Simulation summary

amorphous Ge40Te43S17 (at.%) / r2SCAN+rVV10 (remark: a learned potential made the glass; this method failed its lab check; its conductivities tend to be low) / κAF(100 K): 0.137 W/(m·K) / κAF(150 K): 0.144 W/(m·K) / κAF(200 K): 0.147 W/(m·K) / κAF(250 K): 0.148 W/(m·K) / κAF(400 K): 0.150 W/(m·K) / κAF(500 K): 0.150 W/(m·K)
amorphous (In2O3)0.438(ZnO)0.438(Al2O3)0.125 / r2SCAN+rVV10 (remark: a learned potential made the glass; this method failed its lab check; its conductivities tend to be low) / κAF(600 K): 0.863 W/(m·K)
amorphous Ge41As20Te31Se8 (at.%) / r2SCAN+rVV10 (remark: a learned potential made the glass; this method failed its lab check; its conductivities tend to be low) / κAF(600 K): 0.167 W/(m·K)
amorphous B39N27H23Si11 (density 2.801 g/cm³) / r2SCAN+rVV10 (remark: a learned potential made the glass; the glass is under strong stress; this method failed its lab check; its conductivities tend to be low) / κAF(100 K): 0.439 W/(m·K) / κAF(150 K): 0.746 W/(m·K) / κAF(200 K): 1.01 W/(m·K) / κAF(250 K): 1.22 W/(m·K) / κAF(400 K): 1.64 W/(m·K) / κAF(500 K): 1.79 W/(m·K)
glassy Hf0.64Si0.2Zr0.16O1.66N0.23 / r2SCAN+rVV10 (remark: a learned potential made the glass; this method failed its lab check; its conductivities tend to be low) / κAF(100 K): 0.371 W/(m·K) / κAF(150 K): 0.512 W/(m·K) / κAF(200 K): 0.619 W/(m·K) / κAF(250 K): 0.699 W/(m·K) / κAF(400 K): 0.831 W/(m·K) / κAF(500 K): 0.874 W/(m·K)
amorphous In5Ge9Sb23Se63 (at.%) / r2SCAN+rVV10 (remark: a learned potential made the glass; this method failed its lab check; its conductivities tend to be low) / κAF(100 K): 0.142 W/(m·K) / κAF(150 K): 0.151 W/(m·K) / κAF(200 K): 0.155 W/(m·K) / κAF(250 K): 0.157 W/(m·K) / κAF(400 K): 0.159 W/(m·K) / κAF(500 K): 0.160 W/(m·K)
amorphous Zr76Al24 oxide / r2SCAN+rVV10 (remark: a learned potential made the glass; this method failed its lab check; its conductivities tend to be low) / κAF(600 K): 1.22 W/(m·K)
amorphous (SiO2)0.837(La2O3)0.163 / r2SCAN+rVV10 (remark: a learned potential made the glass; this method failed its lab check; its conductivities tend to be low) / κAF(100 K): 0.351 W/(m·K) / κAF(150 K): 0.464 W/(m·K) / κAF(200 K): 0.545 W/(m·K) / κAF(250 K): 0.604 W/(m·K) / κAF(400 K): 0.712 W/(m·K) / κAF(500 K): 0.752 W/(m·K)
amorphous (La2O3)0.504(Al2O3)0.176(HfO2)0.319 / r2SCAN+rVV10 (remark: a learned potential made the glass; this method failed its lab check; its conductivities tend to be low) / κAF(600 K): 0.831 W/(m·K)
amorphous Al77Si23 oxide / r2SCAN+rVV10 (remark: a learned potential made the glass; this method failed its lab check; its conductivities tend to be low) / κAF(600 K): 1.60 W/(m·K)
amorphous (HfO2)0.53(MgO)0.47 / r2SCAN+rVV10 (remark: a learned potential made the glass; this method failed its lab check; its conductivities tend to be low) / κAF(100 K): 0.398 W/(m·K) / κAF(150 K): 0.579 W/(m·K) / κAF(200 K): 0.716 W/(m·K) / κAF(250 K): 0.814 W/(m·K) / κAF(400 K): 0.968 W/(m·K) / κAF(500 K): 1.01 W/(m·K)
amorphous Zn70Sn18In12 oxide / r2SCAN+rVV10 (remark: a learned potential made the glass; this method failed its lab check; its conductivities tend to be low) / κAF(100 K): 0.469 W/(m·K) / κAF(150 K): 0.605 W/(m·K) / κAF(200 K): 0.697 W/(m·K) / κAF(250 K): 0.759 W/(m·K) / κAF(400 K): 0.853 W/(m·K) / κAF(500 K): 0.880 W/(m·K)